Calculated properties

PdPt$_3$S$_4$ [P4$_2$/m, tetragonal] by r²SCAN → mean Bader basin volume (Pd) 16.1 Å³, mean Bader basin volume (Pt) 18.9 Å³, mean Bader basin volume (S) 16.1 Å³
tetragonal Fe$_3$B [I$\bar{4}$, tetragonal] by r²SCAN → mean linear thermal expansion (1000 K) 11.7 ppm/K, mean linear thermal expansion (1300 K) 11.8 ppm/K
Sn$_3$AsTe$_2$ [C2/c, monoclinic] by HSE06 → calculated band gap with spin-orbit coupling 0.00 eV
α-Al$_2$O$_3$ [R$\bar{3}$c, rhombohedral], substitutional gadolinium on the aluminum site by r2SCAN with HSE06 band edges (remark: 4f levels left out) → transition level below conduction band (+1/0) 6.82 eV
Y$_2$CoIrAl$_4$ [Amm2, orthorhombic] by r²SCAN → absorption of a small sphere in water (400 to 700 nm) 17 μm²/μm³, absorption of a small sphere in water (700 to 1350 nm) 6.1 μm²/μm³
Ca$_4$GeN$_4$ [P2$_1$/c, monoclinic], germanium vacancy, Δμ at the growth limit of lowest defect ΔH$_f$ by r2SCAN with HSE06 band edges → formation energy with Fermi level at valence band top (charge +4) -0.47 eV, formation energy with Fermi level at valence band top (charge +3) 0.14 eV, formation energy with Fermi level at valence band top (charge +2) 1.03 eV, formation energy with Fermi level at valence band top (charge +1) 2.51 eV, formation energy with Fermi level at valence band top (charge -1) 5.96 eV, formation energy with Fermi level at valence band top (charge -2) 8.24 eV
YPt$_2$Zn$_2$ [P2$_1$/m, monoclinic] by r²SCAN → electrons per atom (filled shells, Y 4d) 2.2, band centre from the Fermi level (filled shells, Y 4d) -3.00 eV, electrons per atom (filled shells, Pt 5d) 9.2, band centre from the Fermi level (filled shells, Pt 5d) -3.36 eV, electrons per atom (filled shells, Zn 3d) 10, band centre from the Fermi level (filled shells, Zn 3d) -7.35 eV
jarandolite CaB$_3$O$_4$(OH)$_3$ by r²SCAN → static dielectric constant 6.1
Y$_4$N$_2$S$_3$ [Pnnm, orthorhombic], sulfur vacancy, 4g (0.3, 0.8, 0), in the defect's most favourable growth limit by r2SCAN with HSE06 band edges (remark: further charges may be stable) → formation energy with Fermi level at valence band top (charge +2) -1.89 eV, formation energy with Fermi level at valence band top (charge +1) 0.04 eV, formation energy with Fermi level at valence band top (charge 0) 2.11 eV
Tb$_2$SnS$_5$ [Pbam, orthorhombic] by HSE06 → undoped conductivity over relaxation time (600 K) 0.00073 ×10¹⁸ per Ω m s, undoped conductivity over relaxation time (900 K) 0.028 ×10¹⁸ per Ω m s
B5PAs2Sb2 [Imm2] by r²SCAN → formation energy 0.05 eV per atom
Hf$_3$Ir$_2$AuAl$_3$ [P$\bar{6}$2m, hexagonal] by r²SCAN → states at Fermi level with spin-orbit coupling 0.18 per eV per atom
AgCuBr$_6$ [R$\bar{3}$, rhombohedral] by r²SCAN → calculated band gap 0.00 eV
Ba2Si3O8 [P21/c] by HSE06 → calculated least direct gap 6.35 eV, calculated band gap with spin-orbit coupling 6.35 eV
Ca$_2$Mg$_2$Cu [Ibam, orthorhombic] by r²SCAN → field gradient Vzz (Ca) -1.43 ×10²¹ V/m², field gradient's asymmetry (Ca) 0.21, quadrupole coupling size (Ca) 1.41 MHz, highest NQR line (Ca) 0.300 MHz, field gradient Vzz (Mg) -0.58 ×10²¹ V/m², field gradient's asymmetry (Mg) 0.20
Sr$_3$MgI$_6$Br$_2$ [C2/m, monoclinic] by r2SCAN+rVV10 → energy above hull 69 meV/atom, cohesive energy 3.44 eV/atom, density 4.10 g/cm³, formation energy with spin-orbit coupling -1.815 eV/atom
Ca$_3$EuV$_4$O$_{12}$ [Pm, monoclinic] by r2SCAN+U → mean Bader charge (Ca) 1.61 e, mean Bader charge (Eu) 1.91 e, mean Bader charge (V) 2.17 e, mean Bader charge (O) -1.29 e
Y$_3$CuO$_6$ [P$\bar{1}$, triclinic], interstitial yttrium, μ$_i$ fixed by the host's decomposition phases by r2SCAN with HSE06 band edges (remark: further charges may be stable) → formation energy with Fermi level in mid gap 2.31 eV
Pb$_2$O$_3$ [Pnma, orthorhombic] by r²SCAN (remark: has imaginary modes) → most imaginary phonon frequency -53 cm-1, highest phonon frequency 571 cm-1
BaNiRuAs2 [I-4m2] by r²SCAN → magnon bandwidth 126 meV
EuCl$_2$·2H$_2$O [C2/c, monoclinic] by r2SCAN+rVV10 → quadrupole coupling size (O) 7.79 MHz, highest NQR line (O) 2.10 MHz, field gradient Vzz (Cl) 0.95 ×10²¹ V/m², field gradient's asymmetry (Cl) 0.65, quadrupole coupling size (Cl) 1.88 MHz, highest NQR line (Cl) 1.01 MHz
Pt$_2$S$_5$ [Pmmm, orthorhombic] by r2SCAN+rVV10 → least plasma energy over polarisations 2.04 eV, ratio of the second-greatest to the greatest of the three principal plasma energies 0.54, share of sunlight that a flat surface absorbs 55 %, transmittance of daylight through a film 10 nm thick 41 %, plasmonic quality −ε1/ε2 at 633 nm 0.00, reflectance at 633 nm 33 %
H as an interstitial at the interface of TiSi(001) on Si(111), 1.95×10¹⁴ per cm² by HSE06 (remark: the contact is strongly strained; an idealized interface; the same calculation in r2SCAN failed its lab check) → segregation energy (from the interior of Si) -1.48 eV, segregation energy (from the interior of TiSi) -0.01 eV, partition energy (inside TiSi less inside Si) -1.47 eV
LiBaAlP$_2$ [C2/m, monoclinic] by r2SCAN shifted to the HSE06 gap → refractive index at 589 nm (at 11° from a) 3.06, refractive index at 589 nm (along b) 3.13, refractive index at 589 nm (at 43° from c) 3.29
MoPt$_2$Zn [P4/mmm, tetragonal] by r²SCAN → reflectance (450 nm) 57 %, reflectance (550 nm) 56 %, reflectance (633 nm) 59 %, reflectance (650 nm) 60 %
P63/mmc AuSn(10-10) on C2/m TaAs2(20-1) by r2SCAN+rVV10 → work of separation 1.41 J/m², shortest distance across 2.60 Å, contact potential -0.820 eV
CsCuUS4 [P21/m] by r2SCAN+rVV10 → mean Bader basin volume (Cs) 35.2 Å³, mean Bader basin volume (Cu) 12.2 Å³, mean Bader basin volume (U) 18.0 Å³, mean Bader basin volume (S) 25.5 Å³
YbPuO4 [R-3m] by r2SCAN+U → nearest neighbours (Pu–O) 2.12 Å, nearest neighbours (Yb–O) 2.28 Å
Fr$_5$Rb$_3$H$_8$ [R$\bar{3}$m, rhombohedral] by r2SCAN+rVV10 → energy above hull 10 meV/atom, density 4.71 g/cm³, formation energy with spin-orbit coupling -0.239 eV/atom
GeSi5 [Imm2], at 4 GPa by r²SCAN → lowest optical phonon at the zone centre (negative if imaginary) 119.5 cm⁻¹, mean lattice thermal conductivity at 300 K 69.49 W/(m K), mean lattice thermal conductivity at 300 K with a single isotope of each element 76.69 W/(m K)
Cu$_5$Si [Cm, monoclinic] by r²SCAN → plasma frequency 6.45 eV, rms Fermi velocity 7.90 ×10⁵ m/s, resistivity times mean free path 9.94 ×10⁻¹⁶ Ω m², lowest plasma frequency 6.08 eV, highest plasma frequency 6.67 eV, resistivity times mean free path along best axis 8.70 ×10⁻¹⁶ Ω m²
Zn2BeO3 [Imm2], O vacancy, site 2b at 0 0.5 0.3 by r2SCAN with HSE06 band edges (remark: further charges may be stable) → zero phonon line (hole capture at charge +1) 2.04 eV, relaxation energy (hole capture at charge +1) 1.34 eV, mean phonon energy (hole capture at charge +1) 39 meV, lower bound on the Huang Rhys factor (hole capture at charge +1) 34.2, classical barrier to nonradiative capture (hole capture at charge +1) 0.09 eV, emission peak if radiative (hole capture at charge +1) 0.70 eV